Q: What does HSE06 give for triclinic La₁₁V₄O₂₆ (space group P1̄, No. 2)?
A: The electron mass in the lightest direction is 8.3 m_e, the electron density of states mass is 6.9 m_e, the effective density of conduction states at 300 K is 4.5e+20 per cm³, the hole mass is 21 m_e, the hole mass in the lightest direction is 8.9 m_e and the hole density of states mass is 5.9 m_e.